## B12H12Rb2 (Fm-3, no. 202), at 300 K
r2SCAN meta-GGA results
median phonon MFP for thermal transport: 12 nm
median group velocity v_g of the heat carriers: 1.9 km s⁻¹

## FeNa4O3 (Cc, no. 9), at 300 K
r²SCAN+U results
median phonon MFP for thermal transport: 8.9 nm
median group velocity v_g of the heat carriers: 2.5 km s⁻¹
median lifetime of heat-carrying phonons: 3.2 ps

## CoGeNa2O4 (Pmn2_1, no. 31), at 300 K
r²SCAN+U results
median phonon MFP for thermal transport: 46 nm
median group velocity v_g of the heat carriers: 2.7 km s⁻¹
median lifetime of heat-carrying phonons: 15 ps

## Ba2C6CaN6O6 (R-3, no. 148), at 600 K
r2SCAN meta-GGA results
median phonon MFP for thermal transport: 11 nm
median group velocity v_g of the heat carriers: 2.5 km s⁻¹
median lifetime of heat-carrying phonons: 2.7 ps

## CrB-type SiY, at 300 K
r2SCAN meta-GGA results
median phonon MFP for thermal transport: 98 nm
median group velocity v_g of the heat carriers: 3.5 km s⁻¹
median lifetime of heat-carrying phonons: 26 ps

## LiO6RuSr3 (R-3c, no. 167), at 300 K
r2SCAN meta-GGA results
median phonon MFP for thermal transport: 22 nm
median group velocity v_g of the heat carriers: 3.1 km s⁻¹
median lifetime of heat-carrying phonons: 5.8 ps

## Bi3Ca8Sb3 (C2, no. 5), at 300 K
r²SCAN+rVV10 results
median phonon MFP for thermal transport: 21 nm
median group velocity v_g of the heat carriers: 1.8 km s⁻¹
median lifetime of heat-carrying phonons: 9.5 ps

## orthorhombic Bi2Se3, at 300 K
r²SCAN+rVV10 results
median phonon MFP for thermal transport: 15 nm
median group velocity v_g of the heat carriers: 1.3 km s⁻¹
median lifetime of heat-carrying phonons: 11 ps

## AuLi3S2 (Ibam, no. 72), at 300 K
r2SCAN meta-GGA results
median phonon MFP for thermal transport: 54 nm
median group velocity v_g of the heat carriers: 1.9 km s⁻¹
median lifetime of heat-carrying phonons: 28 ps

## low-temperature AsLi3O4, at 300 K
r2SCAN meta-GGA results
median phonon MFP for thermal transport: 48 nm
median group velocity v_g of the heat carriers: 3.3 km s⁻¹
median lifetime of heat-carrying phonons: 14 ps

## Ca3Al2N4 (C2/c), at 300 K
r2SCAN meta-GGA results
median phonon MFP for thermal transport: 42 nm
median group velocity v_g of the heat carriers: 4.7 km s⁻¹
median lifetime of heat-carrying phonons: 8.0 ps

## Al2BiO8Sb (Cmmm, no. 65), at 600 K
r2SCAN meta-GGA results
median phonon MFP for thermal transport: 27 nm
median group velocity v_g of the heat carriers: 3.6 km s⁻¹
median lifetime of heat-carrying phonons: 6.6 ps

## BiITe (P3m1, no. 156), at 600 K
r²SCAN+rVV10 results
median phonon MFP for thermal transport: 10 nm
median group velocity v_g of the heat carriers: 1.2 km s⁻¹
median lifetime of heat-carrying phonons: 7.6 ps

## MgInGaS4 (I-4), at 300 K
r2SCAN meta-GGA results
median phonon MFP for thermal transport: 93 nm
median group velocity v_g of the heat carriers: 2.3 km s⁻¹
median lifetime of heat-carrying phonons: 36 ps

## BaCuLaS3 (Pnma, no. 62), at 300 K
r²SCAN+rVV10 results
median phonon MFP for thermal transport: 21 nm
median group velocity v_g of the heat carriers: 2.0 km s⁻¹
median lifetime of heat-carrying phonons: 11 ps

## N3SrW (P1, no. 1), at 600 K
r2SCAN meta-GGA results
median phonon MFP for thermal transport: 14 nm
median group velocity v_g of the heat carriers: 2.6 km s⁻¹
median lifetime of heat-carrying phonons: 5.0 ps

## Ca2InMnO5 (P2_1, no. 4), at 300 K
r²SCAN+U results
median phonon MFP for thermal transport: 5.7 nm
median group velocity v_g of the heat carriers: 2.7 km s⁻¹
median lifetime of heat-carrying phonons: 2.1 ps

## BCa3O3Sb (P6_3/mmc, no. 194), at 300 K
r2SCAN meta-GGA results
median phonon MFP for thermal transport: 23 nm
median group velocity v_g of the heat carriers: 3.1 km s⁻¹
median lifetime of heat-carrying phonons: 7.5 ps

## CoMg14O16Zn (P4/mmm, no. 123), at 600 K
r²SCAN+U results
median phonon MFP for thermal transport: 65 nm
median group velocity v_g of the heat carriers: 5.8 km s⁻¹
median lifetime of heat-carrying phonons: 12 ps

## Sr4AlTaO8 (Cmmm), at 300 K
r2SCAN meta-GGA results
median phonon MFP for thermal transport: 37 nm
median group velocity v_g of the heat carriers: 3.2 km s⁻¹
median lifetime of heat-carrying phonons: 13 ps

## GeN4Sr4 (P2_1/c, no. 14), at 600 K
r2SCAN meta-GGA results
median phonon MFP for thermal transport: 13 nm
median group velocity v_g of the heat carriers: 2.7 km s⁻¹
median lifetime of heat-carrying phonons: 3.6 ps

## double perovskite CrFeLa2O6 (P2_1/c, no. 14), at 300 K
r²SCAN+U results
median phonon MFP for thermal transport: 71 nm
median group velocity v_g of the heat carriers: 3.2 km s⁻¹
median lifetime of heat-carrying phonons: 16 ps

## lithium niobite (LiNbO2), at 300 K
r2SCAN meta-GGA results
median phonon MFP for thermal transport: 22 nm
median group velocity v_g of the heat carriers: 4.4 km s⁻¹
median lifetime of heat-carrying phonons: 5.0 ps

## BeGeNa2O4 (P2_1/c, no. 14), at 300 K
r2SCAN meta-GGA results
median phonon MFP for thermal transport: 25 nm
median group velocity v_g of the heat carriers: 3.4 km s⁻¹
median lifetime of heat-carrying phonons: 6.0 ps